Simulation summary

## CsLa2H2S2 (space group P-3m1)
r2SCAN results
magnetic moment: 0.0 μB per atom

## Zr2TaNb (space group Cmmm)
r2SCAN results
magnetic moment: 0.0 μB per atom